DFT results

triclinic C11H11AgN2O3S (P-1) by r2SCAN+rVV10 => shortest C–H distance 1.08 angstrom, shortest C–N distance 1.33 angstrom, NN C–C separation 1.39 angstrom, shortest O–S distance 1.46 angstrom, shortest Ag–N distance 2.16 angstrom
La2YScSe6 (P21/c) by r2SCAN+rVV10 => shortest Sc–Se distance 2.67 angstrom, shortest Y–Se distance 2.80 angstrom, shortest La–Se distance 2.99 angstrom
tetragonal Sr2YAu2 (P4/mbm) by r2SCAN => shortest Y–Au distance 3.10 angstrom, shortest Sr–Au distance 3.23 angstrom
C16H19NO3 (P-1) by r2SCAN+rVV10 => shortest H–O distance 0.99 angstrom, shortest C–H distance 1.08 angstrom, shortest C–O distance 1.21 angstrom, NN C–C separation 1.34 angstrom, shortest C–N distance 1.44 angstrom
triclinic CdCrO3 (P-1) by r2SCAN+U => shortest Cr–O distance 1.81 angstrom, shortest Cd–O distance 2.20 angstrom
monoclinic SrGeV2O8 (C2/c) by r2SCAN => shortest V–O distance 1.65 angstrom, shortest Ge–O distance 1.86 angstrom, shortest Sr–O distance 2.57 angstrom
Cs3ICl6 (Pbam) by r2SCAN+rVV10 => shortest I–Cl distance 2.52 angstrom, NN Cl–Cl separation 3.27 angstrom, shortest Cs–Cl distance 3.48 angstrom
trigonal La3NpP2N8 (P-3m1) by r2SCAN => shortest P–N distance 1.59 angstrom, shortest La–N distance 2.21 angstrom, shortest Np–N distance 2.21 angstrom
triclinic AgOF (P-1) by r2SCAN => NN O–O separation 1.24 angstrom, shortest Ag–O distance 2.32 angstrom, shortest Ag–F distance 2.37 angstrom
monoclinic Rb2InNpBr6 (P21/c) by r2SCAN+U => shortest Np–Br distance 2.90 angstrom, shortest In–Br distance 3.23 angstrom, shortest Rb–Br distance 3.44 angstrom
tetragonal Na3H2At (I4/mmm) by r2SCAN => shortest Na–H distance 2.31 angstrom, shortest Na–At distance 3.24 angstrom
triclinic CsHg (P-1) by r2SCAN => NN Hg–Hg separation 3.03 angstrom, shortest Cs–Hg distance 3.88 angstrom
Sc3ZnO (P63/m) by r2SCAN => shortest Sc–O distance 2.21 angstrom, shortest Sc–Zn distance 2.84 angstrom
orthorhombic Te (Pnnm) by r2SCAN+rVV10 => NN Te–Te separation 2.75 angstrom
orthorhombic AlSnF5 (Immm) by r2SCAN => shortest Al–F distance 1.77 angstrom, shortest Sn–F distance 2.31 angstrom
orthorhombic Ba2Ir2Zn (Immm) by r2SCAN => NN Ir–Ir separation 2.58 angstrom, shortest Ir–Zn distance 2.64 angstrom, shortest Ba–Ir distance 3.28 angstrom
monoclinic AgAu4 (C2/m) by r2SCAN => shortest Ag–Au distance 2.88 angstrom, NN Au–Au separation 2.89 angstrom
cubic Co24Pt5 (I-43m) by r2SCAN => NN Co–Co separation 2.26 angstrom, shortest Co–Pt distance 2.56 angstrom
tetragonal PbO2 (I41/amd) by r2SCAN => shortest Pb–O distance 2.17 angstrom
tetragonal K2CoNpO6 (I4/mmm) by r2SCAN+U => shortest Co–O distance 1.78 angstrom, shortest Np–O distance 1.85 angstrom, shortest K–O distance 2.84 angstrom
triclinic C10H22MgN4O16P4 (P-1) by r2SCAN+rVV10 => shortest H–O distance 0.97 angstrom, shortest N–H distance 1.04 angstrom, shortest H–C distance 1.07 angstrom, shortest N–C distance 1.33 angstrom, shortest C–O distance 1.43 angstrom, shortest P–O distance 1.50 angstrom
tetragonal Ca2Rh3GaGe4 (P-4m2) by r2SCAN => shortest Rh–Ge distance 2.46 angstrom, shortest Ga–Ge distance 2.56 angstrom, shortest Ca–Ge distance 3.17 angstrom
Rb4PrHo3Se8 (R-3m) by r2SCAN+rVV10 => shortest Ho–Se distance 2.87 angstrom, shortest Pr–Se distance 2.97 angstrom, shortest Rb–Se distance 3.35 angstrom
orthorhombic Co2FeCl6 (Ibam) by r2SCAN+U+rVV10 => shortest Co–Cl distance 2.27 angstrom, shortest Fe–Cl distance 2.32 angstrom
monoclinic Ti4GaSn (C2/m) by r2SCAN => NN Ti–Ti separation 2.78 angstrom, shortest Ti–Ga distance 2.79 angstrom, shortest Ti–Sn distance 2.87 angstrom
InVTe3 (P21/m) by r2SCAN+rVV10 => shortest V–Te distance 2.61 angstrom, shortest In–Te distance 2.75 angstrom
tetragonal Rb2EuCuCl6 (I4/mmm) by r2SCAN+rVV10 => shortest Cu–Cl distance 2.37 angstrom, shortest Eu–Cl distance 2.71 angstrom, shortest Rb–Cl distance 3.59 angstrom
Sr2CdAsP (Cmc21) by r2SCAN+rVV10 => shortest Cd–As distance 2.68 angstrom, shortest Cd–P distance 2.73 angstrom, shortest Sr–As distance 3.04 angstrom
triclinic C18H20O4 (P-1) by r2SCAN+rVV10 => shortest C–H distance 1.08 angstrom, NN C–C separation 1.39 angstrom, shortest C–O distance 1.40 angstrom
tetragonal Rb2CuHgCl6 (I4/mmm) by r2SCAN+rVV10 => shortest Cu–Cl distance 2.28 angstrom, shortest Hg–Cl distance 2.39 angstrom, shortest Rb–Cl distance 3.61 angstrom
monoclinic Tl2TeI6 (P21/c) by r2SCAN+rVV10 => shortest Te–I distance 2.95 angstrom, shortest Tl–I distance 3.47 angstrom
tetragonal Ba2YTaO6 (I4/m) by r2SCAN => shortest Ta–O distance 2.00 angstrom, shortest Y–O distance 2.24 angstrom, shortest Ba–O distance 2.85 angstrom